Simulation summary

Task: estimate the r²SCAN+U+rVV10 result for Rb₃Cd₂CrCl₉ [C2/m, no. 12].
Answer: Curie Weiss temperature 17 K

Q: What does r2SCAN give for Gd₂Si₂O₇ [Pnma, no. 62] (T/K = 600)?
A: The median free path (heat carriers) is 27 nm, the median speed (heat carriers) is 2.9 km/s and the median lifetime (heat carriers) is 7.5 ps.

Task: estimate the r2SCAN result for BiAl₂SbO₈ [Cmmm, no. 65] (T/K = 300).
Answer: lattice thermal conductivity (a) 27 W/(m K), lattice thermal conductivity (b) 20 W/(m K) and lattice thermal conductivity (c) 27 W/(m K)

Q: What does r2SCAN give for HfZrPb [P4/nmm]?
A: The calculated band gap is 0.0 eV.

Task: estimate the r2SCAN result for the Re₃B/4H-SiC(0001̄) metal-semiconductor junction.
Answer: interface energy 2.62 J/m²

Task: estimate the r2SCAN result for NaTl₂AlF₆ [Fm3̄m, no. 225].
Answer: hole mass (harmonic mean over directions) 1.125 m_e

Q: What does r2SCAN give for HfS [P6₃/mmc, no. 194]?
A: The bulk modulus is 158 GPa.

Task: estimate the r2SCAN result for LaNiAgGe2 [I-4m2].
Answer: permittivity at 633 nm (ε1) 4.6 and permittivity at 633 nm (ε2) 14

Task: estimate the r2SCAN result for YFeSn₃ [Amm2, no. 38].
Answer: energy of formation -0.2 eV/atom

Q: What does r²SCAN+rVV10 with HSE06 band edges give for N on Se's site in skippenite (Bi2TeSe2) [R-3m] (in the growth that favours it most)?
A: The formation energy with Fermi level in mid gap is 2.93 eV.

Task: estimate the HSE06 result for Mg6B14O25(PO4)Cl [F23].
Answer: calculated band gap 7.1 eV

Task: estimate the r²SCAN with HSE06 band edges result for Si on C's site in 4H-SiC [P63mc] (site 2a at 0 0 0.19).
Answer: zero phonon line (electron capture at charge +1) 2.58 eV, relaxation energy (electron capture at charge +1) 0.26 eV, mean phonon energy (electron capture at charge +1) 86 meV, lower bound on the Huang Rhys factor (electron capture at charge +1) 3.1, classical barrier to nonradiative capture (electron capture at charge +1) 5.10 eV and emission peak if radiative (electron capture at charge +1) 2.32 eV

Task: estimate the r2SCAN result for Ba2Cu3RhF12 [R-3m] (remark: without LO-TO splitting).
Answer: top optical phonon 562 cm-1

Q: What does PBEsol give for a (100)-oriented Cu₅Sn surface [Cmmm, no. 65] (7.6-Å-thick slab)?
A: The surface energy is 1.4 J/m2.

Task: estimate the optB88-vdW result for TiTe [P6̄m2, no. 187].
Answer: energy of formation -0.6 eV/atom

Q: What does r2SCAN give for a single zinc impurity atom in Hf₅Te₄ [I4/m, no. 87] (remark: it replaces Hf)?
A: The heat of solution at saturation is 1.06 eV and the change of volume is -6.7 Å³ per solute atom.

Q: What does r2SCAN give for Y₃IrAl₃SnSi [P6̄, no. 174]?
A: The electrons per atom (filled shells, Y 4d) is 2.2, the band centre from the Fermi level (filled shells, Y 4d) is -2.73 eV, the electrons per atom (filled shells, Ir 5d) is 8.1, the band centre from the Fermi level (filled shells, Ir 5d) is -3.18 eV, the electrons per atom (filled shells, Al 3p) is 2.2 and the band centre from the Fermi level (filled shells, Al 3p) is -3.70 eV.

Task: estimate the r2SCAN result for HfZrZn₁₇ [R3m, no. 160].
Answer: interband ε2 (3 eV) 29 and interband ε2 (5 eV) 6.6

Q: What does r2SCAN give for CrFeNi₂ [I4/mmm, no. 139]?
A: The nearest neighbours (Cr–Ni) is 2.52 Å and the nearest neighbours (Fe–Ni) is 2.52 Å.

Q: What does r²SCAN+rVV10 give for alpha-ZnP₂?
A: The net moment is 0.0 μB/atom.

Task: estimate the r2SCAN result for YScMg₂ [P4/mmm, no. 123].
Answer: resistivity times mean free path along worst axis 15.1 ×10⁻¹⁶ Ω m² and spin polarisation of current -12 %

Q: What does HSE06 give for Sr₄BiPI₂ [P2/m, no. 10]?
A: The calculated band gap is 1.4 eV.

Q: What does r²SCAN+rVV10 give for a (110)-oriented YNiF₅ surface [C2/c, no. 15] (10.1-Å-thick slab) (remark: not the ground state)?
A: The surface energy is 0.9 J/m2.

Task: estimate the Boltzmann equation in r²SCAN, with In's mass set to 51 result for InV₂O₅ [C2/c, no. 15] (temperature: 300, grain: 50, mass of: In, mass: 51.0) (remark: without scattering by electrons or spins).
Answer: mean lattice thermal conductivity at 300 K by the Boltzmann equation in r2SCAN, with one element's mass changed 8.51 W/(m K), lattice thermal conductivity in its best direction at 300 K by the Boltzmann equation in r2SCAN, with one element's mass changed 9.23 W/(m K), lattice thermal conductivity in its worst direction at 300 K by the Boltzmann equation in r2SCAN, with one element's mass changed 7.39 W/(m K), ratio of the best direction's lattice thermal conductivity to the worst's at 300 K by the Boltzmann equation in r2SCAN, with one element's mass changed 1.25, mean lattice thermal conductivity with one isotope of each element at 300 K by the Boltzmann equation in r2SCAN, with one element's mass changed 8.51 W/(m K) and lattice thermal conductivity along a at 300 K by the Boltzmann equation in r2SCAN, with one element's mass changed 7.39 W/(m K)